First-principles data

We ran r2SCAN on CuAlOTe (P4/nmm) and found that its size of the spin polarisation at Fermi level is 37 %.